First-principles data

At the Meep, on r2SCAN level, orthorhombic MnBiO3 shows a wire-grid extinction ratio at 365 nm of 6.4 dB and a wire-grid transmittance at 365 nm of 86 %.

According to r2SCAN meta-GGA, rhombohedral Mn2Ni3Ge (manganese nickel germanide) in R-3m has a resistivity times mean free path along worst axis of 21.3 ×10⁻¹⁶ Ω m².

According to r2SCAN and r2SCAN+rVV10, monoclinic Sn4Se3S in Pm has an electronic permittivity of 14.4, an ionic permittivity of 15.7, a refractive index of 3.80, a birefringence of 0.258, a reflectance below the gap of 0.340 and an electronic polarisability of 41.5 Å³ per formula unit.

At the DD-RSH-CAM level, a bismuth interstitial in trigonal Bi2Mg4O9 (bismuth magnesium oxide) in P-3c1 (remark: further charges may be stable) shows a transition level above valence band (+4/+3) of 1.39 eV, a transition level below conduction band (+4/+3) of 2.61 eV, a transition level above valence band (+3/+2) of 2.50 eV and a transition level below conduction band (+3/+2) of 1.51 eV.